Calculated properties

Zr2S3 (zirconium sulfide) in R-3 | r2SCAN+rVV10 | B0 83 GPa
SrCaAuAs (strontium calcium gold arsenide) in F-43m | r2SCAN+rVV10 (remark: without LO-TO splitting) | top zone-centre optical mode 163 cm-1
C26H26Cl4P2W in P-1 | r2SCAN+rVV10 | calculated Eg (direct) 1.05 eV | calculated electronic band gap Eg with SOC included 0.99 eV
Li4Ag2Te3 in P-3m1 | r2SCAN+D4 | magnetic moment per atom 0.00 μB per atom
Ga6AlBN4As4 in P1, biaxial ε∥ = -1.5%, (001) plane | r²SCAN | cell volume per atom 15.2 Å³/atom
In2Se5 (indium selenide) in Cc | r2SCAN+rVV10 and r2SCAN | largest longitudinal component of the piezoelectric stress tensor in any direction 0.51 C m⁻² | maximum longitudinal piezoelectric voltage coefficient 248 mV m/N | largest electromechanical coupling k_t² 7.4 % | maximum e31,f 0.94 C m⁻²
Ti6MnRu5 intermetallic in Immm | r²SCAN | B0 224 GPa
defect chalcopyrite HgAl2Se4 in I-4, Vac(Hg), growth conditions giving the lowest defect formation energy | r2SCAN with HSE06 band edges (remark: further charges may be stable) | E_f(q = +4, EF = E_VBM) 1.13 eV | E_f(q = +3, EF = E_VBM) 0.70 eV | E_f(q = +2, EF = E_VBM) 0.66 eV | E_f(q = 0, EF = E_VBM) 2.13 eV | E_f(q = -1, EF = E_VBM) 2.53 eV | E_f(q = -2, EF = E_VBM) 3.82 eV
NdPt2 (100) [Fd-3m] on top of ZnSnAs2 (100) [I-42d] | r2SCAN+rVV10 | minimum interfacial distance 2.56 Å
NaSCN in Pnma | HSE06 | ΔEf -0.37 eV/atom; vs measured: formation enthalpy = -175 kJ/mol (298 K)
CuInO2 (01-12) [R-3m] on top of InAs (110) [F-43m] | r2SCAN+rVV10 | work of separation W_sep 1.11 J/m^2 | minimum interfacial distance 2.25 Å | interfacial dipole energy -0.19 eV
BaAg3Ga2 intermetallic in Cmcm | r²SCAN | magnetic moment per atom 0.00 μB per atom
BaMg3Ga2 intermetallic in C2/m | r2SCAN+SOC | density of states within about 0.4 eV of the Fermi energy 0.435 states/eV per atom
Ba5AlMo2O11 in Pnma | r2SCAN+U | magnetic moment per atom 0.00 μB per atom
Eu2SBr2 in R-3m | HSE06 | calculated Eg (direct) 1.94 eV
ZnIn2TeSe3 in P1 | HSE06 | calculated band-gap energy 1.66 eV
Nb3GeC2 in P63/mmc | r²SCAN | hyperbolic bandwidth 0.00 eV | average imaginary part of the interband relative permittivity (800–2500 nm) 55
Cu2TiTe3 (copper titanium telluride) in C2/m, Ti(i), growth conditions giving the lowest defect formation energy | r2SCAN with HSE06 band edges (remark: further charges may be stable) | formation energy with the Fermi level at midgap 1.01 eV
Ti5Ge2Si2 in Cmce | r²SCAN | ρλ product along the least favorable axis 23.8 ×10⁻¹⁶ Ω m² | transport spin polarization 0.0 %
Na2Dy2B2TeO10 in P21/c, evaluated at temperature T = 600 K | r²SCAN | frequency ω at which the normalized cumulative κL of 100 nm grains reaches 50% 61 cm-1 | frequency ω at which the normalized cumulative κL of 100 nm grains reaches 90% 423 cm-1
Mn2GaCr3S8 (manganese gallium chromium sulfide) in R-3m | r2SCAN and PBEsol+U | optical dielectric constant 8.78 | lattice contribution to the permittivity ε_latt 3.70 | refr. index 2.96 | linear birefringence 0.088 | below-gap reflectance 0.245 | electronic polarizability 44.9 Å³ per formula unit
La4As3F in Cmmm | r2SCAN+rVV10 | DOS at EF 0.41 per eV per atom
LaNiPoO6 in C2 | r2SCAN+U | calculated band-gap energy 1.04 eV
ZnAl2SnO6 (zinc aluminum tin oxide) in P-3m1, using the CdAl2SnO6 cell parameters | HSE06+D3(BJ) | calculated smallest direct gap 0.504 eV